Computed values

Compound & Space group & System & Method & Remark & Result \\
\hline
MoMn4Ir & F-43m & - & r2SCAN meta-GGA & - & shear modulus G 107 GPa; modulus of elasticity 266 GPa; ν 0.25; D_calc 11 g cm⁻³; bulk modulus −V(∂P/∂V) 175 GPa; AU 0.00 \\
LaPdAs & F-43m & - & B1WC & - & calculated direct gap Eg,dir 1.540 eV \\
VRh & P4/mmm & on the lattice of VPt & WC & - & magnetic moment 0.0 Bohr magnetons per atom \\
Pb2CdI6 & P-31m & -2.25% biaxial strain in the (0001) plane, other dimensions held & PET-OMAD-S+D3(BJ) (machine-learned potential) & - & total energy per atom referenced to zero strain 5.359 meV atom⁻¹; average in-plane stress (σxx + σyy)/2 (tensile > 0) -1.107 GPa \\
triclinic Si2C2H3Cl5 & P-1 & - & r2SCAN+rVV10 & - & formation energy per atom -0.9 eV per atom \\
tetragonal LaYV2O8 & I-4m2 & - & r2SCAN shifted to the HSE06 gap & - & refractive index extrapolated to infinite wavelength 2.02; optical permittivity ε_opt 4.07; refractive index at a wavelength of 589 nm 2.07; Δn(λ → ∞) 0.163; birefringence Δn at 589 nm 0.177; νd 28 \\
MnPd4 & I4/m & - & r2SCAN meta-GGA & - & bulk modulus K 166 GPa \\
orthorhombic YCu3Ga2 & Cmmm & - & r2SCAN meta-GGA & - & elastic stiffness C11 196 GPa; elastic stiffness C12 75.6 GPa; elastic stiffness C13 61.2 GPa; elastic stiffness C22 188 GPa; elastic stiffness C23 78.8 GPa; elastic stiffness C33 230 GPa \\
orthorhombic LiMnFeO4 & Imma & temperature: 600 K & r2SCAN+U & - & lattice thermal conductivity along the a axis within a single 100 nm grain 6.6 W/(m·K); grain-interior phonon thermal conductivity parallel to b at 100 nm grain size 5.2 W/(m·K); lattice thermal conductivity along the c axis within a single 100 nm grain 5.3 W/(m·K) \\
MgIr2Al & Fm-3m & - & r2SCAN meta-GGA & - & CIELAB lightness L* 73; a* value -3; b* -2; chroma C* 4 \\
tetragonal NbPd5As & P4/mmm & - & r2SCAN meta-GGA & - & unscreened plasma energy of the conduction electrons 2.70 eV; minimum Drude plasma frequency over polarization directions 2.09 eV; energy of the lowest-lying plasmon 21.16 eV; plasmonic quality factor −ε1/ε2 at 633 nm 0.06; absorptance averaged over the solar spectrum in the opaque limit 41 %; daylight transmission at 10 nm thickness 17 % \\
hexagonal Pt5Rh & P-62m & - & DFT (PBEsol) & - & lowest ω_opt(Γ) (< 0 if imaginary) 35.17 cm-1 \\
La2Ir3PtGa4 & P-4m2 & - & r2SCAN meta-GGA & - & DOS(EF) 0.50 per eV per atom \\
orthorhombic Ta5Nb6Pd & Immm & - & r2SCAN meta-GGA & - & interband contribution to ε2 at 3 eV 16; interband contribution to ε2 at 5 eV 16 \\
Pt5Ga3 deposited on 3C-SiC(001) & - & - & r2SCAN meta-GGA & - & specific interfacial energy 0.51 J/m2 \\
cristobalite-type boron arsenate & I-4 & F substitutional on O (F_O), optimal growth conditions for forming the defect & r2SCAN with HSE06 band edges & further charges may be stable & energy of defect formation with the Fermi level at the gap centre 1.32 eV \\